Calculated properties

[band alignment in G0W0 (on r2SCAN's bands)] α-Hf2O(PO4)2 (space group C2/m), (10-1) surface: surface ionisation energy by G0W0 at the most stable face = 9.16 eV, surface electron affinity by G0W0 at the most stable face = 1.08 eV